Calculated properties

crystal  space group  case  method  density of states within about 0.4 eV of the Fermi level [states/eV per atom]
TiMoSi6C8  R3m  -  PBEsol  0.151
La5Sn3Br (lanthanum tin bromide)  P63/mcm  neutral Sn-on-Br antisite, 36-atom cell  HSE06  0.636
HfTaVSi6  P2  Nb substituting for Ta, 1 in 4  MS-B86bl  0.285
intermetallic Pd3Ni3In14  R3m  Ni-site Co, 1 in 6  r2SCAN  0.304
purple plague (AuAl2)  Fm-3m  -  LDA  0.289
Ba3Ag8  Immm  -  HISS  0.331
intermetallic SrCa3Pd4  P4/mmm  -  r2SCAN  0.349
Al4NPAs2  Pmm2  neutral As monovacancy, 32-atom cell  PBEsol  0.166
intermetallic Ti2ZnAl3  P63/mmc  on the lattice of Sc2ZnAl3  r2SCAN+D3(BJ)-ATM+SOC  0.654
ZrNb3C2N2  P4/mmm  Zr-site Ti, 1 in 4  PBEsol  0.388
Zr6FeSi2 (zirconium iron silicide)  P31m  neutral Fe-on-Si antisite, 27-atom cell  HSE06  0.767
B2 VRu  Pm-3m  -  HISS  1.052
Hf4Ti3CN6  R3m  Hf-site Mo (site 4 of 4), 8.33% Mo  HSE06  0.257
HfRuGe (hafnium ruthenium germanide)  Cc  -  BEEF-vdW  0.387
SrY2S3 (strontium yttrium sulfide)  P-3m1  P-3m1 order with 17% unlike pairs  HSE06  0.277
intermetallic CaAu5Ga2  Immm  -  LDA  0.388